{"compound": "Re2Eu2O7", "space_group": "Ima2", "system": "151Eu Mössbauer spectrum", "method": "r²SCAN", "mean isomer shift against EuF3 [mm/s]": -7.1}